Calculated properties

r2SCAN+rVV10 predicts that SiOS (P212121) has a unit-cell volume (Z = 4) of 208.0 Å³ and a volume per atom of 17.33 Å³.
r2SCAN gives TiTaO4 (P2/c) a volume of the conventional unit cell (12 atoms) of 134.8 Å³.
PET-OMAD-S (machine-learned potential) gives ordered Mo0.125W0.875 (P4/mmm) a volume of the unit cell (8 atoms) of 125.3 Å³.
r2SCAN gives Nb5Te4 (I4/m) a unit cell volume of 399.4 Å³ and a number of formula units Z of 2.
MACE-MPA-0 (machine-learned potential) predicts that B2 FeCo (Pm-3m) has a cell volume V (2 atoms) of 23.32 Å³.
HSE12s predicts that Au3Ni5 (Cmmm) (remark: doubtful: the cell isn't fully relaxed) has a volume of the conventional unit cell of 232.1 Å³ and a number of atoms in the cell of 16.
r2SCAN predicts that GaTa3C2 (P63/mmc) has a conventional cell volume (12 atoms) of 157.2 Å³ and a volume per atom of 13.10 Å³.
SevenNet-0 (machine-learned potential) predicts that Nb2CaBaO6 (P4/mmm) has a cell volume V of 138.0 Å³ and a number of formula units Z of 1.